intermetallic AgAuAl₂ in P4mm by EAM (force field) (remark: doubtful: it relaxed to a cell whose proportions differ from the given one's by over 8%) => unit cell volume (Z = 1) 69.63 Å³, volume per atom 17.41 Å³
KIF₆ in R-3 by vdW-DF3-opt2 => unit-cell volume (hexagonal axes, Z = 3) 371.8 Å³
B2 RhAl in Pm-3m by rSCAN => unit cell volume 26.64 Å³, number of atoms in the cell 2
Zr2WReS8 in Pmm2 by r2SCAN+rVV10 => cell volume V (Z = 1) 239.6 Å³
intermetallic BaMg₂Au in Cmcm by PBEsol => volume of the conventional unit cell (16 atoms) 433.9 Å³
YVCoCu in Amm2 by SevenNet-0 (machine-learned potential) => cell volume V 137.3 Å³, number of formula units Z 2
intermetallic CrPd₂Ni in I-4m2 by r²SCAN (remark: doubtful) => unit cell volume 109.4 Å³, number of atoms in the cell 8
intermetallic RuGa₂ in Fddd by r²SCAN => volume of the unit cell 336.2 Å³, number of atoms in the cell 24, volume per atom 14.01 Å³
intermetallic Zr₅IrGa₂ in I4/mmm by PBEsol => unit cell volume 297.4 Å³, number of atoms in the cell 16, volume per atom 18.58 Å³
cubic BaZrO3 in Pm-3m by HSE06+D3 => volume of the unit cell 71.95 Å³, number of atoms in the cell 5
TiSi₃O₈ in P3 by PBEsol => volume of the unit cell (12 atoms) 210.8 Å³
aluminum oxide (Al₂O₃) in P3₁21 by MACE-MPA-0 (machine-learned potential) => unit-cell volume (15 atoms) 188.9 Å³, volume per atom 12.59 Å³
vanadium telluride (V₅Te₄) in I4/m by PBEsol => cell volume (18 atoms) 353.6 Å³
Tl₃AsS₃ in R3m by r2SCAN+rVV10 => volume of the unit cell (hexagonal axes) 554.4 Å³, number of atoms in the cell 21
lanthanum rhodium phosphide (LaRh₆P₄) in P-6 by r²SCAN => unit cell volume (Z = 1) 160.9 Å³
MgZn₂Hg₃Se₄Te₂ in Cm by AM05 => unit-cell volume 668.5 Å³, number of atoms in the cell 24